formula	symmetry	case	theory	result
Ca2CoRh3	R-3m	-	r2SCAN meta-GGA	density of states N(E) averaged over approximately EF ± 0.2 eV 0.857 states/eV per atom; spin polarisation of the electronic states near the Fermi level -48.12 %; maximum local spin moment 2.012 μ_B
CuHfRhZn	I-4m2	in the HfRhPtZn lattice	DFT-LDA	density of states N(E) averaged over approximately EF ± 0.2 eV 0.702 states/eV per atom; ⟨vF⟩ 2.895 10⁵ m/s
Ru2CuAl3	P4/mmm	(101) surface, 11.4 Å film	AM05	density of states N(E) averaged over approximately EF ± 0.2 eV 0.449 states/eV per atom
AuGa2Pt2	P4/mbm	(100) slab, slab thickness = 7.4 Å	DFT-LDA	density of states N(E) averaged over approximately EF ± 0.2 eV 0.339 states/eV per atom
Au5Pd	Cmmm	-	HSE06 hybrid DFT	density of states N(E) averaged over approximately EF ± 0.2 eV 0.248 states/eV per atom
NiAl3	C2/m	-1% uniaxial strain along [100]	r2SCAN+rVV10	density of states N(E) averaged over approximately EF ± 0.2 eV 0.451 states/eV per atom; ⟨vF⟩ 6.623 10⁵ m/s
CaFeIrGe2	I-4m2	+1.5% biaxial strain in the (100) plane, other dimensions held	DFT (PBEsol)	density of states N(E) averaged over approximately EF ± 0.2 eV 0.724 states/eV per atom; spin polarisation of the electronic states near the Fermi level -54.53 %; maximum local spin moment 0.964 μ_B; strain energy 6.140 meV per atom; half-trace of the in-plane stress tensor (compression negative) 3.721 GPa
Co2S	Cmcm	at 8 GPa	DFT-LDA	density of states N(E) averaged over approximately EF ± 0.2 eV 0.876 states/eV per atom
AuHg4	I4/mmm	-	HSE06 hybrid DFT	density of states N(E) averaged over approximately EF ± 0.2 eV 0.349 states/eV per atom
BaPd2Sb2	I4/mmm	uniaxial strain ∥ [100]: +2.4%	HSE06 hybrid DFT	density of states N(E) averaged over approximately EF ± 0.2 eV 0.358 states/eV per atom
Hf3NbC2Si2	P3m1	+1.5% uniaxial strain along [1-100]	r2SCAN meta-GGA	density of states N(E) averaged over approximately EF ± 0.2 eV 0.432 states/eV per atom; strain energy 1.735 meV per atom; σ (uniaxial, tension positive) 2.640 GPa
Ag3CuAl2	P4mm	-	DFT-LDA	density of states N(E) averaged over approximately EF ± 0.2 eV 0.249 states/eV per atom